Computed values

r2SCAN+rVV10 gives TlFr$_2$Cl$_3$ (R$\bar{3}$c, rhombohedral) an avg. Bader vol. (Fr) of 42.2 Å³, an avg. Bader vol. (Tl) of 34.9 Å³ and an avg. Bader vol. (Cl) of 36.9 Å³.